{"compound": "BaGeAs2O8", "space_group": "C2/m, monoclinic", "method": "PBEsol", "volume of the unit cell [Å³]": 335.4, "number of formula units Z": 2}
{"compound": "AlB4As5", "space_group": "R3m, rhombohedral", "method": "PBEsol", "unit cell volume (hexagonal axes, 30 atoms) [Å³]": 457.3, "volume per atom [Å³]": 15.24}
{"compound": "ZnPdRhMg", "space_group": "F-43m, cubic", "method": "MACE-MPA-0 (machine-learned potential)", "unit cell volume [Å³]": 236.3, "number of atoms in the cell": 16, "volume per atom [Å³]": 14.77}
{"compound": "NbMnNiAl", "space_group": "F-43m", "method": "LDA", "volume of the conventional unit cell (Z = 4) [Å³]": 202.2}